[r2SCAN meta-GGA] Si3W5 in P4/nmm, tetragonal: volume of the conventional unit cell (Z = 4) = 463.4 Å³, volume per atom = 14.48 Å³
[PET-OMAD-S (machine-learned potential)] CdCl6K2Sn in R-3, rhombohedral: volume of the conventional unit cell (hexagonal axes, Z = 3) = 863.7 Å³
[SevenNet-l3i5 (machine-learned potential)] Tl2VCS in P-6m2: volume of the conventional unit cell (5 atoms) = 95.46 Å³, volume per atom = 19.09 Å³
[PBE+D3(BJ)] AuO2 in I41/amd, tetragonal: volume of the conventional unit cell (12 atoms) = 167.9 Å³
[HSE06 hybrid DFT] LaAl2B2 in P-3m1: volume of the conventional unit cell (Z = 1) = 82.08 Å³, volume per atom = 16.42 Å³
[r2SCAN+rVV10] 3R-Se2Ta: volume of the conventional unit cell (hexagonal axes, 9 atoms) = 201.0 Å³
[DFT-LDA] CuNi3Te8 in P-3m1, trigonal: volume of the conventional unit cell (12 atoms) = 257.6 Å³
[DFT (PBEsol)] CuGaS2 in P3m1, trigonal: volume of the conventional unit cell (Z = 1) = 75.11 Å³
[r2SCAN+D4] AlO6SbSe in P3, trigonal: volume of the conventional unit cell (9 atoms) = 102.3 Å³
[DFT (PBEsol)] Hf6NZr2 in Fm-3m, cubic: volume of the conventional unit cell (36 atoms) = 706.0 Å³
[HSE06 hybrid DFT] In2S in R-3m, rhombohedral: volume of the conventional unit cell (hexagonal axes) = 459.5 Å³, number of atoms in the cell = 18
[DFT (PBEsol)] AuCu2Sn in Ama2: volume of the conventional unit cell (Z = 4) = 252.1 Å³
[revTPSS] CsCl-type RuSc: volume of the conventional unit cell (2 atoms) = 32.10 Å³
[AM05] HfTi3 in P4/mmm, tetragonal: volume of the conventional unit cell = 71.47 Å³, number of formula units Z = 1
[TM] Nb5S6Ta in P-31m, trigonal: volume of the conventional unit cell = 183.3 Å³, number of atoms in the cell = 12, volume per atom = 15.28 Å³
[r2SCAN meta-GGA] N4Ta3 in I-4m2, tetragonal: volume of the conventional unit cell (Z = 20) = 1452 Å³, volume per atom = 10.37 Å³